{"compound": "FeMn3La2Si4", "space_group": "P-4m2, #115", "method": "r2SCAN", "d_NN(Fe–Si) [Å]": 2.42, "d_NN(Mn–Si) [Å]": 2.42, "d_NN(La–Si) [Å]": 3.20}
{"compound": "GaFeCsF6", "space_group": "Imma, #74", "method": "r2SCAN+U", "d_NN(Ga–F) [Å]": 1.87, "d_NN(Fe–F) [Å]": 2.00, "d_NN(Cs–F) [Å]": 3.12}